Computed values

trigonal CoO₉Ra₃Ta₂ [P3̄m1, no. 164] / r²SCAN+U / m_n* parallel to the (001) plane 1.6 mₑ / electron effective mass along c 2.1 mₑ
triclinic Ag₂F₇Rb₂ [P1̄, no. 2] / r2SCAN / m_e* (19° from [011̄]) 7.0 mₑ / m_e* at 20° from the (100) plane normal 13 mₑ